Within r2SCAN meta-GGA, FeNiRh4In2 (P4/mmm) is found to have a cohesive energy (E_coh) of 4.77 eV atom⁻¹ and a D_calc of 10.65 g/cm^3.

Na1 Np1 Se2 (R3̄m) was studied in r²SCAN+rVV10, where its cohesive energy (E_coh) equals 4.60 eV atom⁻¹, its D_calc equals 6.51 g/cm^3 and its formation energy with SOC equals -1.685 eV atom⁻¹.

Be1 N3 Np1 Sr1 (P2₁/m) was studied in r2SCAN meta-GGA, where its cohesive energy (E_coh) equals 5.34 eV atom⁻¹, its D_calc equals 7.19 g/cm^3 and its formation energy with SOC equals -1.305 eV atom⁻¹.

Within r2SCAN meta-GGA, Au1 La1 Sr2 (Amm2) is found to have a cohesive energy (E_coh) of 3.11 eV atom⁻¹, a D_calc of 5.01 g/cm^3 and a formation energy with SOC of -0.382 eV atom⁻¹.

Within r²SCAN+rVV10, Ce1 Np2 S6 Tl2 (C2/m) is found to have a cohesive energy (E_coh) of 5.03 eV atom⁻¹, a D_calc of 6.32 g/cm^3 and a formation energy with SOC of -1.562 eV atom⁻¹.

Na3Np2VN6 (C2/m) was studied in r2SCAN meta-GGA, where its cohesive energy (E_coh) equals 4.76 eV atom⁻¹, its D_calc equals 7.13 g/cm^3 and its formation energy with SOC equals -1.024 eV atom⁻¹.

Within r2SCAN meta-GGA, Ni3Pd12Cu (P4/mmm) is found to have a cohesive energy (E_coh) of 4.18 eV atom⁻¹ and a D_calc of 11.2 g/cm^3.

Hg1 I6 Np2 (P3̄1m) was studied in r²SCAN+rVV10, where its cohesive energy (E_coh) equals 3.28 eV atom⁻¹, its D_calc equals 5.59 g/cm^3 and its formation energy with SOC equals -1.063 eV atom⁻¹.

Within r²SCAN+rVV10, Ba1 Zn1 (P6₃/mmc) is found to have a cohesive energy (E_coh) of 2.13 eV atom⁻¹ and a D_calc of 4.32 g/cm^3.

As2 Ba6 P1 (P2₁/c) was studied in r²SCAN+rVV10, where its cohesive energy (E_coh) equals 3.62 eV atom⁻¹ and its D_calc equals 4.24 g/cm^3.